Computed values

tetragonal BeZnSn₂Sb₄ [I4̄] / DFT (r2SCAN) / net magnetic moment: 0.00 μB/atom
rhombohedral Pb₂SnGeTe₄ [R3̄m], temperature: 300 / PET-OMAD, anharmonic (SCPH) (on a structure that the potential relaxed and DFT didn't) / lowest static frequency in the superlattice at 300 K by SCPH in a learned potential: 23 cm⁻¹ / static frequency of the softest mode that doubles the cell at 300 K by SCPH in a learned potential: 23 cm⁻¹ / anharmonicity σ at 300 K by SCPH in a learned potential: 0.35 / vibrational free energy at 300 K by SCPH in a learned potential: -82.5 meV per atom / temperature from which it is stable by SCPH in a learned potential: 0.0 K
hexagonal Pd₂As [P6̄2m] / r2SCAN, for the best-conducting or the mean polarisation (remark: above a zero of ε1 at 1.22 eV that is too damped to count) / energy of the lowest plasmon for the best-conducting or the mean polarisation: 16.61 eV
MgHF [C2/m] / hybrid DFT (HSE06) / computed band gap: 5.92 eV